With r²SCAN, we obtain for La₃Ce₂UN₆ (space group C2/m, no. 12) a volume of the unit cell (Z = 2) of 405.4 Å³.
With PET-OMAD-S (machine-learned potential), we obtain for Mg2SiSeS3 (space group P1) a unit-cell volume of 157.2 Å³ and a number of formula units Z of 1.
With PBE+U, we obtain for KTlMnO₂ (space group Ama2, no. 40) a unit cell volume (Z = 8) of 790.4 Å³.
With HSE, we obtain for Ga3NPSb (space group P1) a unit cell volume (6 atoms) of 114.9 Å³.
Calculations on Sc6MgZnO2 (space group Fm-3m) with r²SCAN yield a unit-cell volume of 687.4 Å³ and a number of formula units Z of 4.
With r2SCAN+rVV10, we obtain for RbBaInI₄ (space group I2₁2₁2₁, no. 24) a volume of the conventional unit cell (28 atoms) of 1166 Å³ and a volume per atom of 41.65 Å³.
Calculations on InAu₂Sb (space group Pm, no. 6) with MACE-MPA-0 (machine-learned potential) yield a unit-cell volume of 90.98 Å³ and a number of atoms in the cell of 4.
Calculations on HfRhGe (space group P-62m) with r²SCAN yield a volume of the unit cell of 146.3 Å³ and a number of formula units Z of 3.
With r2SCAN+U, we obtain for Zn₂NiSeO₆ (space group R3, no. 146) a conventional cell volume (hexagonal axes) of 300.0 Å³ and a number of formula units Z of 3.
Calculations on Ga2CrN3 (space group C2/m) with r²SCAN yield a conventional cell volume of 111.3 Å³, a number of atoms in the cell of 12 and a volume per atom of 9.274 Å³.
Calculations on CaNi3 (space group R-3m) with HSE (remark: doubtful: the cells may be in different spin or electronic states, so their differences needn't come from the stated change) yield a unit cell volume (hexagonal axes, Z = 3) of 198.1 Å³ and a volume per atom of 16.51 Å³.
Calculations on YZr3B8 (space group P6/mmm) with PET-OMAD-S (machine-learned potential) yield a conventional cell volume of 125.6 Å³, a number of formula units Z of 1 and a volume per atom of 10.47 Å³.
With DFT-LDA, we obtain for ordered In₀.₅Ga₀.₅Sb (space group P-4m2, no. 115) a unit-cell volume of 245.8 Å³ and a number of atoms in the cell of 8.
Calculations on MgGa2Se4 (space group P-42m) with r²SCAN yield a unit-cell volume of 177.5 Å³ and a number of formula units Z of 1.
With r²SCAN, we obtain for RbNpVO₆ (space group C2, no. 5) a unit cell volume of 337.7 Å³ and a number of formula units Z of 2.
Calculations on ordered Hf₂.₅Zr₀.₅C₂ (space group C2/m, no. 12) with r²SCAN yield a conventional cell volume of 300.6 Å³, a number of atoms in the cell of 20 and a volume per atom of 15.03 Å³.